First-principles data

Calculations on Pb8Zn(BO3)6 in R-3 (at 300 K) with r2SCAN yield a cubic forces at classical thermal displacements percent of harmonic of 15. Calculations on δ-Ho2Si2O7 in Pnma, No. 62 (at 600 K) with r2SCAN yield a cubic forces at classical thermal displacements percent of harmonic of 18, a four phonon percent of heat carrying phonons scattering of 8 and a tunnelling percent of conductivity of 18. With r2SCAN+U, we obtain for CaMnSnO4 in Imma (at 600 K) a cubic forces at classical thermal displacements percent of harmonic of 23, a four phonon percent of heat carrying phonons scattering of 9 and a tunnelling percent of conductivity of 18. With r2SCAN, we obtain for TmCuS2 (thulium copper sulfide) in Pnma, No. 62 (at 300 K) a cubic forces at classical thermal displacements percent of harmonic of 22, a four phonon percent of heat carrying phonons scattering of 18 and a tunnelling percent of conductivity of 9.